With HSEsol, we obtain for Li5Pt (space group P4/mmm) a conventional cell volume (6 atoms) of 98.56 Å³ and a volume per atom of 16.43 Å³.
Calculations on InWO2 (space group R-3m) with PET-OMAD-S (machine-learned potential) yield a conventional cell volume (hexagonal axes, 12 atoms) of 161.4 Å³.
With HSE06, we obtain for CaNd2Al2O7 (space group I4/mmm) a conventional cell volume (Z = 2) of 273.4 Å³.
Calculations on Ga2AsSb (space group Aem2) with PBEsol yield a conventional cell volume of 814.6 Å³ and a number of formula units Z of 8.
With MACE-MPA-0 (machine-learned potential), we obtain for Sc2Ga (space group I4/mmm) a conventional cell volume of 127.8 Å³, a number of formula units Z of 2 and a volume per atom of 21.31 Å³.
Calculations on CsSnI3 (space group Pnma) with r²SCAN (remark: it relaxed far from the starting structure) yield a conventional cell volume of 946.8 Å³ and a number of formula units Z of 4.
With r2SCAN+rVV10, we obtain for Ni2PdO6 (space group P-31m) a conventional cell volume of 91.80 Å³ and a number of atoms in the cell of 9.
With LDA, we obtain for SrCuGa (space group P6_3/mmc) a conventional cell volume of 131.7 Å³, a number of atoms in the cell of 6 and a volume per atom of 21.96 Å³.
With OFR2, we obtain for HfSe (space group P6_3/mmc) a conventional cell volume (Z = 2) of 75.08 Å³.
With GFN1-xTB (tight binding), we obtain for TiMoS2Se2 (space group P3m1) (remark: doubtful: it relaxed to a cell whose proportions differ from the given one's by over 8%) a conventional cell volume of 111.4 Å³, a number of formula units Z of 1 and a volume per atom of 18.57 Å³.
With r2SCAN+rVV10, we obtain for CaYGaGeO6 (space group Pm) a conventional cell volume of 212.8 Å³, a number of atoms in the cell of 20 and a volume per atom of 10.64 Å³.
Calculations on BaCuO2Br (space group Cmcm) with r²SCAN yield a conventional cell volume of 438.2 Å³, a number of atoms in the cell of 20 and a volume per atom of 21.91 Å³.
With r2SCAN+U, we obtain for K2MnBr2F2 (space group I4/mmm) a conventional cell volume (14 atoms) of 312.5 Å³ and a volume per atom of 22.32 Å³.
With SevenNet-l3i5 (machine-learned potential), we obtain for CuAgIn2Se4 (space group I-4) a conventional cell volume (16 atoms) of 434.9 Å³.
With r²SCAN, we obtain for UReB4 (space group Pmmm) a conventional cell volume (12 atoms) of 130.4 Å³.
With r²SCAN, we obtain for V2MoMn (space group Pmma) a conventional cell volume (8 atoms) of 104.1 Å³.